Simulation summary

## CuMn3Br8 in C2/m, monoclinic
r2SCAN+U+rVV10 results
remark: the magnetic order is undecided
total spin moment per formula unit: 4.00 μB

## B2SeS in P3m1
DFT (r2SCAN) results
total spin moment per formula unit: 0.00 μB

## InTiF4 in P-43m, cubic
DFT (PBEsol) results
remark: another spin order may be lower
total spin moment per formula unit: 1.00 μB

## SnBr2 in Pnma, orthorhombic
optB86b-vdW results
total spin moment per formula unit: 0.00 μB

## Co3Ir in Pmm2, orthorhombic
DFT (PBE) results
total spin moment per formula unit: 5.10 μB

## Ir4GaGe4 in P-4c2
DFT (r2SCAN) results
total spin moment per formula unit: 0.00 μB

## LiCoSiO4 in P4122
r2SCAN+U results
total spin moment per formula unit: 0.00 μB

## antiperovskite Mn3AlN in Pm-3m, cubic
DFT (PBE) results
remark: other calculations of this phase find no net moment
total spin moment per formula unit: 2.85 μB

## FeRhIr in P3m1, trigonal
DFT (r2SCAN) results
total spin moment per formula unit: 0.00 μB

## Ag3Au5 in Cmmm, orthorhombic
DFT (r2SCAN) results
total spin moment per formula unit: 0.00 μB

## SrRuNiO6 in P312, trigonal
PBEsol+SOC results
total spin moment per formula unit: 1.93 μB

## MgCdSi2As4 in I-4
hybrid DFT (HSE06) results
total spin moment per formula unit: 0.00 μB